First-principles data

* palmierite-type Ba₃(PO₄)₂: G0W0 from r²SCAN theoretical G₀W₀ gap 8.28 eV
* Al4SbAs3 (P-43m): G0W0 from r²SCAN theoretical G₀W₀ gap 1.70 eV
* Ga₂SnTe (I-42d): G0W0 from r²SCAN theoretical G₀W₀ gap 0.65 eV
* Sr3Ga3TaSi2O14 (P321): G0W0 from r²SCAN theoretical G₀W₀ gap 6.72 eV